Calculated properties

crystal & space group & case & functional & remark & result \\
\hline
Ti3Pt4 & I4/mmm, tetragonal & using the Ti3Cu4 cell parameters & PBEsol+DMFT & - & maximum PM-phase persistent d-shell moment 0.109 μ_B; max. instantaneous d moment 1.609 μ_B; mass enhancement m*/m 1.084 \\
KSr(CO3)2 & C2/c, monoclinic & - & hybrid DFT (HSE06) & - & theoretical energy gap 0.00 eV \\
Fe3Ge & Pm-3m & (100) surface, ending in 2 Fe over FeGe and, on the other side, ending in FeGe over 2 Fe & DFT (r2SCAN) & - & mean surface energy γ 2.08 J m⁻²; mean tensile surface stress τ (in-plane average) 2.3 N/m \\
Fe3CoNi2 & Pmmm, orthorhombic & - & MEAM (force field) & - & lowest zone-center optical phonon frequency (negative if imaginary) -35.83 cm⁻¹ \\
CsMgP7 & P212121 & - & r²SCAN+rVV10 & - & pressure derivative of the average refractive index (dn/dP) 60.94 10⁻³ per GPa; highest photoelastic stress coefficient 27.62 per TPa; largest longitudinal-mode acousto-optic figure of merit 74.74 10⁻¹⁵ s³/kg; maximum Brillouin figure of merit n⁷p²/(ρv) 2367 10⁻⁹ m² s/kg \\
Sr6In5Ga & Cmmm, orthorhombic & - & DFT (r2SCAN) & - & interband ε2 at 0.5 eV 20; interband ε2 at 0.75 eV 14; interband ε2 at 1 eV 13; interband ε2 at 1.25 eV 19; interband ε2 at 1.5 eV 17; interband ε2 at 2 eV 8.3 \\
BeGa2GeN4 & P-42m, tetragonal & temperature: 300 & DFT (r2SCAN) & - & r2SCAN BTE lattice thermal conductivity along c at 300 K 86.65 W/(m·K); increase in κL from natural abundance to isotopically pure at 300 K in r2SCAN 17.9 % \\
AgGa2Al9 & P4/mmm & - & DFT (r2SCAN) & - & E_form 0.13 eV per atom \\
Gd2CdSe4 & Fd-3m & - & r²SCAN+rVV10 & - & E_form -1.72 eV per atom \\
CaCo2P2 & P-3m1, trigonal & - & DFT (r2SCAN) & - & cell volume per atom 15.6 Å^3/atom \\
Ca4Ag2N & I4_1/amd, tetragonal & - & DFT (r2SCAN) & - & interband ε2 at 0.5 eV 36; interband ε2 at 0.75 eV 20; interband ε2 at 1 eV 8.3; interband ε2 at 1.25 eV 4.8; interband ε2 at 1.5 eV 1.6; interband ε2 at 2 eV 10 \\
SrAg5F8 & I-4m2, tetragonal & - & DFT (r2SCAN) & - & average Ag Bader charge 0.85 e; average Sr Bader charge 1.71 e; average F Bader charge -0.75 e \\
LiHfPdGa & F-43m, cubic & - & SOGGA & without LO-TO splitting & highest Γ-point phonon frequency 411 cm⁻¹ \\
Mg6HgO7 & I4/mmm, tetragonal & - & DFT (PBEsol) & - & lowest zone-center optical phonon frequency (negative if imaginary) -133.7 cm⁻¹ \\
CoSi2/CdSe(0001) Schottky contact & - & - & r²SCAN with HSE06 band edges & this method failed a lab check: a barrier's change between two contacts on one III–V crystal; this method failed a lab check: a barrier's change between two nitrides or other such compounds on Si or Ge & electron Schottky barrier 0.352 eV; hole Schottky barrier 1.06 eV \\
Ba(NO3)Cl & Pnma, orthorhombic & point defect S_Cl, in equilibrium with the competing phases the host would decompose into & r²SCAN with HSE06 band edges & - & formation energy (EF = Eg/2) 8.89 eV \\
CaMnCuAs2 & I-4m2 & - & DFT (r2SCAN) & - & L* value 65; CIELAB a* (+ red, − green) -1; CIE b* -4; CIELAB chroma C* 4 \\
monoclinic Sc2O3 & - & uniaxial strain ε = -1.5% along [001] & r²SCAN+rVV10 & - & ΔE vs. the undeformed cell 2.536 meV per atom; longitudinal stress in uniaxial tension (+) or compression (−) -4.902 GPa \\
Sc2Mg2Ag3Zn & P-4m2, tetragonal & - & DFT (r2SCAN) & - & G-modulus 33.9 GPa; E 89.0 GPa; transverse contraction ratio 0.31; mass density 5.90 g cm⁻³; incompressibility K 78.9 GPa; elastic anisotropy (universal index) 1.6 \\
Ti2Nb4N3 & Cm, monoclinic & point defect Sb_Nb (site 3 of 3), 1 of 12 replaced & r²SCAN+SOC & doubtful: it includes the strain energy of another functional's geometry & substitution energy 3.67 eV \\
K12Cd5BeTe11 & P1, triclinic & point defect V_Cd⁰, Cd-rich growth conditions & r²SCAN+rVV10 & - & formation energy -0.19 eV \\
Ta2Te3 & C2/m, monoclinic & evaluated at temperature T = 600 K & r²SCAN+rVV10 & - & median speed of the phonons responsible for heat conduction along the easiest heat-flow direction 1.7 km s⁻¹; median relaxation time of heat-carrying phonons along the highest-κ direction 9.7 ps \\
CuSi2P3 & Cmc2_1, orthorhombic & - & HSEsol & without LO-TO splitting & highest Γ-point phonon frequency 537 cm⁻¹ \\
LiGaPb2O6 & P-31m, trigonal & - & MACE-MPA-0 (machine-learned potential) & - & E_form -1.26 eV per atom \\
CoPdF6 & R-3 & - & r²SCAN+U & - & cobalt electric field gradient (Vzz) 8.79 ×10²¹ V/m²; Co quadrupolar asymmetry parameter ηQ 0.00; magnitude of e²qQ/h at the Co site 89.2 MHz; Co NQR frequency ν_NQR (highest line) 19.1 MHz; fluorine electric field gradient (Vzz) 22.0 ×10²¹ V/m²; F quadrupolar asymmetry parameter ηQ 0.22 \\
CaCdO2 & P4/mmm & - & r²SCANh & without LO-TO splitting & highest Γ-point phonon frequency 415 cm⁻¹ \\
FeCrO4F & C2/c, monoclinic & - & r²SCAN+U & - & single-crystal elastic constant C44 20.6 GPa; single-crystal elastic constant C55 66.4 GPa; single-crystal elastic constant C66 34.0 GPa; single-crystal elastic constant C15 35.9 GPa; single-crystal elastic constant C25 -5.1 GPa; single-crystal elastic constant C35 -14.3 GPa \\
CuAsSe & P-3m1, trigonal & - & DFT (r2SCAN) & - & L* value 64; CIELAB a* (+ red, − green) 4; CIE b* 2; CIELAB chroma C* 5 \\
Hf5B6 & Cmmm & - & DFT (r2SCAN) & - & average Hf Bader charge 1.41 e; average B Bader charge -1.17 e \\
KAgMnBr4 & P2_1/m, monoclinic & - & r²SCAN+U+rVV10 & - & effective mass of electrons 0.38 mₑ \\
CsBa2Zn2F9 & R3m, rhombohedral & - & DFT (r2SCAN) & - & cesium electric field gradient (Vzz) 3.01 ×10²¹ V/m²; Cs quadrupolar asymmetry parameter ηQ 0.00; magnitude of e²qQ/h at the Cs site 0.249 MHz; Cs NQR frequency ν_NQR (highest line) 0.053 MHz \\
Zr6Bi2Te & Amm2 & - & DFT (r2SCAN) & - & bulk modulus 108 GPa \\